First-principles data

PBEsol predicts that monoclinic CuBTeSe (Cc) has a conventional cell volume of 301.0 Å³ and a number of atoms in the cell of 16. r2SCAN gives triclinic LiGaMo$_2$O$_8$ (P$\bar{1}$) a unit cell volume (Z = 2) of 312.2 Å³. r2SCAN+rVV10 gives cubic HgGa$_2$O$_4$ (Fd$\bar{3}$m) a unit cell volume (56 atoms) of 651.3 Å³. MACE-MPA-0 (machine-learned potential) predicts that cubic Ba$_2$SnBiO$_6$ (Fm$\bar{3}$m) has a unit cell volume of 640.4 Å³ and a number of atoms in the cell of 40. MS-PBEl predicts that orthorhombic Hf$_2$ZrTiO$_8$ (Cmm2) has a unit cell volume of 292.7 Å³ and a number of formula units Z of 2. BEEF-vdW predicts that rhombohedral LiSc$_2$BiO$_6$ (R3) has a unit cell volume (hexagonal axes) of 373.3 Å³, a number of formula units Z of 3 and a volume per atom of 12.44 Å³. r2SCAN+U+rVV10 gives triclinic FeNbO$_2$F$_4$ (P1) a conventional cell volume (8 atoms) of 105.0 Å³. EAM (force field) predicts that monoclinic MgAg$_2$ (C2/m) (remark: doubtful: it relaxed to a cell whose proportions differ from the given one's by over 8%) has a cell volume V (12 atoms) of 223.5 Å³.